Calculations on FeBe$_{3}$ (P4/mmm, no. 123) with PBEsol+DMFT (remark: not the ground state) yield a γ of 21.260 mJ/(mol K²).

With DFT (r2SCAN), we obtain for Li$_{4}$(BH$_{4}$)(NH$_{2}$)$_{3}$ (I2$_{1}$3, no. 199) a vibrational contribution to the entropy at 50 K of 9 J/(mol K), a vibrational contribution to the entropy at 100 K of 41 J/(mol K), a vibrational contribution to the entropy at 200 K of 128 J/(mol K), a vibrational contribution to the entropy at 298 K of 209 J/(mol K), a vibrational contribution to the entropy at 600 K of 400 J/(mol K) and a vibrational contribution to the entropy at 1000 K of 572 J/(mol K).

Calculations on Y$_{5}$ZnGa$_{2}$ (I4/mcm, no. 140) with DFT (r2SCAN) yield an energy above the ground-state hull of 34 meV atom⁻¹, an E$_{coh}$ of 3.95 eV/atom, a DOS(E$_{F}$) of 0.73 per eV per atom, a band-structure Sommerfeld coefficient γ$_{band}$ of 13.76 mJ/(mol K²) and a theoretical density of 5.17 g/cm^3.

Calculations on YCu (Pm-3m, no. 221) with PBEsol, harmonic, at constant volume yield an isochoric heat capacity at T = 298 K from harmonic lattice dynamics (DFT-PBEsol) of 48.6 J/(mol K).

Calculations on Sc4SbTe2Se (P2/m) with DFT (r2SCAN) yield an energy above the ground-state hull of 60 meV atom⁻¹, an E$_{coh}$ of 4.60 eV/atom, a DOS(E$_{F}$) of 0.56 per eV per atom, a band-structure Sommerfeld coefficient γ$_{band}$ of 10.48 mJ/(mol K²), a theoretical density of 5.45 g/cm^3 and a formation energy with SOC of -1.376 eV/atom.

With r²SCAN+U, we obtain for Y$_{2}$TiVO$_{6}$ (P2$_{1}$/c, no. 14) a vibrational contribution to the entropy at 50 K of 9 J/(mol K), a vibrational contribution to the entropy at 100 K of 39 J/(mol K), a vibrational contribution to the entropy at 200 K of 117 J/(mol K), a vibrational contribution to the entropy at 298 K of 187 J/(mol K), a vibrational contribution to the entropy at 600 K of 339 J/(mol K) and a vibrational contribution to the entropy at 1000 K of 461 J/(mol K).

With DFT (r2SCAN), we obtain for Sc$_{4}$Ni$_{2}$InSi$_{4}$ (C2/m, no. 12) an energy above the ground-state hull of 0.0 meV atom⁻¹, an E$_{coh}$ of 5.06 eV/atom, a DOS(E$_{F}$) of 0.31 per eV per atom, a band-structure Sommerfeld coefficient γ$_{band}$ of 8.1 mJ/(mol K²) and a theoretical density of 4.81 g/cm^3.

With DFT (r2SCAN), we obtain for Co$_{8}$Pt (I4/mmm, no. 139) an energy above the ground-state hull of 35 meV atom⁻¹, an E$_{coh}$ of 4.85 eV/atom, a DOS(E$_{F}$) of 0.71 per eV per atom, a band-structure Sommerfeld coefficient γ$_{band}$ of 15.12 mJ/(mol K²), a theoretical density of 10.74 g/cm^3 and a formation energy with SOC of -0.016 eV/atom.